Calculated properties

According to r²SCANh, CuAu-I GaAlAs2 has a total magnetic moment per formula unit of 0.00 μB.
At the r²SCAN+rVV10 level, Rb2MgGeBr6 (space group Pc, monoclinic) shows a total magnetic moment of 0.00 μB per formula unit.
At the r²SCAN+U level, YCrWO6 (space group Pna21) shows a total spin moment per formula unit of 0.00 μB.
According to r²SCAN+rVV10, AlO(OH)·H2O (space group Pc, monoclinic) has a magnetic moment of 0.00 μB/formula unit.